Computed values

Compound & Space group & Theory & Result \\
\hline
Pt3Ge2 & Cmcm & HISS & volume of the unit cell (Z = 4) 316.6 Å³; volume per atom 15.83 Å³ \\
LuMgPd2 & P63/mmc & DFT (r2SCAN) & volume of the unit cell (8 atoms) 150.8 Å³ \\